ThNI, freestanding sheet; MACE-MPA-0 (machine-learned potential); mean in-plane stiffness (2D Young's modulus) 123.7 N/m